Computed values

* Pd$_{2}$YCa (space group P4/mmm): DFT-r2SCAN E$_{hull}$ 26 meV atom⁻¹, atomization energy per atom 4.38 eV/atom, electronic density of states at the Fermi level N(E$_{F}$) 0.46 per eV per atom, unrenormalised electronic heat capacity coefficient 4.32 mJ/(mol K²), ρ 6.66 g/cm^3
* Sr2Ag (space group C2/m): DFT-r2SCAN E$_{hull}$ 26 meV atom⁻¹, atomization energy per atom 2.32 eV/atom, electronic density of states at the Fermi level N(E$_{F}$) 0.79 per eV per atom, unrenormalised electronic heat capacity coefficient 5.61 mJ/(mol K²), ρ 3.86 g/cm^3
* GeTe2 (space group C2/c): r2SCAN+rVV10 E$_{hull}$ 60 meV atom⁻¹, atomization energy per atom 3.01 eV/atom, electronic density of states at the Fermi level N(E$_{F}$) 0.08 per eV per atom, unrenormalised electronic heat capacity coefficient 0.60 mJ/(mol K²), ρ 5.19 g/cm^3, ΔH$_{f}$ (incl. SOC) 0.015 eV/atom
* Cd$_{2}$ZnNb (space group P4/mmm): PBEsol+DMFT Sommerfeld coefficient 4.280 mJ/(mol K²)
* MnRb$_{2}$Cl$_{4}$ (space group I4/mmm): r2SCAN+U+rVV10 heat capacity C$_{v}$ at 50 K 82.6 J/(mol K), heat capacity C$_{v}$ at 100 K 133.0 J/(mol K), heat capacity C$_{v}$ at 200 K 161.7 J/(mol K), heat capacity C$_{v}$ at 298 K 168.0 J/(mol K), heat capacity C$_{v}$ at 600 K 172.9 J/(mol K), heat capacity C$_{v}$ at 1000 K 174.3 J/(mol K)
* Pt$_{3}$HoBa$_{4}$O$_{12}$ (space group C2/m): DFT-r2SCAN E$_{hull}$ 7 meV atom⁻¹, electronic density of states at the Fermi level N(E$_{F}$) 0.40 per eV per atom, unrenormalised electronic heat capacity coefficient 19.0 mJ/(mol K²), ρ 8.23 g/cm^3, net magnetic moment excluding 4f moments 0.95 μB per formula unit, ΔH$_{f}$ (incl. SOC) -2.134 eV/atom
* Mn3FeAs2 (space group Ibam): DFT-r2SCAN E$_{hull}$ 16 meV atom⁻¹, atomization energy per atom 3.69 eV/atom, electronic density of states at the Fermi level N(E$_{F}$) 0.31 per eV per atom, unrenormalised electronic heat capacity coefficient 4.38 mJ/(mol K²), ρ 6.81 g/cm^3
* Ba$_{3}$Te$_{2}$O$_{9}$ (space group P6$_{3}$/mmc), element: O: r2SCAN+rVV10, harmonic upper-to-lower edge frequency ratio of the lowest phonon band gap (r2SCAN, 1 if no gap) 1.04, zero-point energy (r2SCAN) 60.7 meV atom⁻¹, lattice vibrational entropy (r2SCAN, T = 298 K) 332 J/(mol K), O phonon band center from r2SCAN 419 cm^-1, mean force constant of O (r2SCAN) 204 N/m, one-dimensional root-mean-square displacement of oxygen at 0 K from r2SCAN 0.0592 angstrom
* amorphous B$_{20}$Co$_{75}$Ta$_{5}$: DFT-r2SCAN (remark: a learned potential made the glass) vibrational entropy at room temperature 3.10 k_B per atom, phonon zero-point energy 47.8 meV atom⁻¹
* MoAs (space group P$\bar{6}$m2): PET-OMAD-S (machine-learned potential) S(298.15 K) 55.58 J/(mol K)
* RuCoSe$_{4}$ (space group P2$_{1}$/c): DFT-r2SCAN E$_{hull}$ 22 meV atom⁻¹, atomization energy per atom 3.93 eV/atom, electronic density of states at the Fermi level N(E$_{F}$) 0.25 per eV per atom, unrenormalised electronic heat capacity coefficient 3.60 mJ/(mol K²), ρ 7.54 g/cm^3
* CuBaP (space group P$\bar{6}$m2): DFT-r2SCAN E$_{hull}$ 0.0 meV atom⁻¹, atomization energy per atom 3.99 eV/atom, electronic density of states at the Fermi level N(E$_{F}$) 0.08 per eV per atom, unrenormalised electronic heat capacity coefficient 0.54 mJ/(mol K²), ρ 5.52 g/cm^3
* PdSb with Pt on 1 of 10 Pd sites and In on 4 of 10 Sb sites: DFT-r2SCAN (V$_{compound}$ − V$_{elements}$)/V$_{elements}$ -8.70 %, enthalpy of formation -0.5047 eV/atom, E$_{hull}$ (compound itself excluded from the hull) 0.0103 eV/atom
* ScCoAl5 (space group P4/mmm): PBEsol+DMFT Sommerfeld coefficient 5.873 mJ/(mol K²)
* YCuSi (space group P-6m2): DFT-r2SCAN E$_{hull}$ 24 meV atom⁻¹, atomization energy per atom 4.94 eV/atom, electronic density of states at the Fermi level N(E$_{F}$) 0.51 per eV per atom, unrenormalised electronic heat capacity coefficient 3.57 mJ/(mol K²), ρ 5.31 g/cm^3
* MgCuRb$_{2}$F$_{6}$ (space group P4/mmm): DFT-r2SCAN E$_{hull}$ 25 meV atom⁻¹, atomization energy per atom 4.17 eV/atom, electronic density of states at the Fermi level N(E$_{F}$) 0.12 per eV per atom, unrenormalised electronic heat capacity coefficient 2.8 mJ/(mol K²), ρ 4.59 g/cm^3
* SnMg$_{2}$GeAs$_{4}$ (space group I$\bar{4}$): DFT-PBEsol orientation-averaged linear thermal expansion coefficient α$_{L}$(300 K) 3.656 10⁻⁶/K, Grüneisen γ(300 K) 0.401, C$_{p}$ at room temperature 185.92 J/(mol K), S(298.15 K) 276.72 J/(mol K)
* CuCo$_{2}$Hf (space group P4/mmm): DFT-r2SCAN E$_{hull}$ 159 meV atom⁻¹, atomization energy per atom 5.01 eV/atom, electronic density of states at the Fermi level N(E$_{F}$) 0.39 per eV per atom, unrenormalised electronic heat capacity coefficient 3.72 mJ/(mol K²), ρ 11.65 g/cm^3, ΔH$_{f}$ (incl. SOC) -0.094 eV/atom
* VHf$_{2}$C$_{3}$ (space group I4/mmm): PBEsol+DMFT Sommerfeld coefficient 6.216 mJ/(mol K²)
* ZnAg$_{6}$Sb (space group P4/mmm): DFT-r2SCAN E$_{hull}$ 70 meV atom⁻¹, atomization energy per atom 2.61 eV/atom, electronic density of states at the Fermi level N(E$_{F}$) 0.30 per eV per atom, unrenormalised electronic heat capacity coefficient 5.76 mJ/(mol K²), ρ 9.65 g/cm^3, ΔH$_{f}$ (incl. SOC) 0.046 eV/atom
* La2Ir4AgGe3 (space group P-4m2): DFT-r2SCAN E$_{hull}$ 88 meV atom⁻¹, atomization energy per atom 5.78 eV/atom, electronic density of states at the Fermi level N(E$_{F}$) 0.48 per eV per atom, unrenormalised electronic heat capacity coefficient 11.2 mJ/(mol K²), ρ 11.96 g/cm^3, ΔH$_{f}$ (incl. SOC) -0.679 eV/atom
* Sr (space group Fm$\bar{3}$m): DFT-PBEsol orientation-averaged linear thermal expansion coefficient α$_{L}$(300 K) 22.68 10⁻⁶/K, Grüneisen γ(300 K) 1.065, C$_{p}$ at room temperature 25.22 J/(mol K), S(298.15 K) 52.92 J/(mol K); vs expt.: linear thermal expansion coefficient 23 10⁻⁶/K (fcc, 293 K), Grüneisen parameter 0.9, heat capacity 26.84 J/(mol K) (fcc, 298 K), standard entropy 52.3 J/(mol K) (α, 298 K)
* NiLi$_{2}$Si$_{3}$ (space group P6$_{3}$/mmc): DFT-r2SCAN E$_{hull}$ 0.0 meV atom⁻¹, atomization energy per atom 3.98 eV/atom, electronic density of states at the Fermi level N(E$_{F}$) 0.13 per eV per atom, unrenormalised electronic heat capacity coefficient 1.92 mJ/(mol K²), ρ 3.28 g/cm^3
* ZnRhYSi$_{2}$ (space group I$\bar{4}$m2): DFT-r2SCAN E$_{hull}$ 13 meV atom⁻¹, atomization energy per atom 4.90 eV/atom, electronic density of states at the Fermi level N(E$_{F}$) 0.35 per eV per atom, unrenormalised electronic heat capacity coefficient 4.20 mJ/(mol K²), ρ 6.35 g/cm^3